Compound & Space group & Case & Functional & Remark & Result & measured \\
\hline
NpSnBr$_{5}$ & P2$_{1}$/m, no. 11 & - & r2SCAN+rVV10 & - & formation energy -1.42 eV/atom & - \\
PaNiRh2 & P4/mmm & - & DFT-r2SCAN & - & states at Fermi level with spin-orbit coupling 0.71 per eV per atom & - \\
Zn3NCl2I & Pm & - & DFT-r2SCAN & - & electron effective mass 0.29 m_e & - \\
Cs$_{2}$PuBr$_{2}$Cl$_{4}$ & I4/mmm, no. 139 & - & r2SCAN+U & - & formation energy -2.13 eV/atom & - \\
As$_{4}$SiS$_{8}$ & F-43m, no. 216 & at 2 GPa & DFT-r2SCAN & - & lattice constant a 10.35 Å; density 3.497 g/cm³; mean distance to the nearest neighbour 2.301 Å; shortest distance from S to its first shell of neighbours 2.122 Å; longest distance from S to its first shell of neighbours 2.414 Å; change in volume -3.990 % & - \\
ZnSnSbAs & R3m & holes & r2SCAN + spin-orbit coupling & The undoped crystal's own electrons and holes change the coefficient by 10 μV/K or more up to 10¹⁹ per cm³ at 300 K, up to 10²⁰ at 600 K and up to 10²⁰ at 900 K, and the second set's often at heavier doping and lower temperature too. Those values, of which some even have their sign reversed, hang on the overlap, and on giving electrons and holes the same relaxation time. r2SCAN can close a real gap. HSE06 gives these bands a gap of 0.24 eV & highest power factor over relaxation time (with a coefficient of at least 100 microvolt per K, 600 K) 16 ×10¹⁰ W/(m K² s) & - \\
La6FeBr10 & P41 & - & DFT-HSE06 & - & calculated band gap 1.24 eV & - \\
cupric oxide & P4$_{2}$/mmc, no. 131 & - & DFT-r2SCAN & - & lattice constant a 2.895 Å; lattice constant c 5.122 Å; density 6.153 g/cm³; mean distance to the nearest neighbour 1.933 Å; shortest distance from Cu to its first shell of neighbours 1.933 Å; longest distance from Cu to its first shell of neighbours 1.933 Å & CuO (monoclinic, C2/c): density = 6.45 g/cm³ (293 K) \\